Simulation summary

Q: What does r2SCAN give for hexagonal ZnRu2O5 (space group P6_3/mmc, No. 194)?
A: The net magnetic moment μ is 0.00 Bohr magnetons per atom.

Task: estimate the r2SCAN+U result for monoclinic holmium nickel oxide (remark: 4f moments left out).
Answer: net magnetic moment μ 0.20 Bohr magnetons per atom

Task: estimate the r2SCAN result for orthorhombic Hf11Ni4Zn9 (space group Cmmm, No. 65).
Answer: net magnetic moment μ 0.00 Bohr magnetons per atom

Task: estimate the r2SCAN result for rhombohedral MgMnAu4Al2 (space group R-3m, No. 166).
Answer: net magnetic moment μ 0.00 Bohr magnetons per atom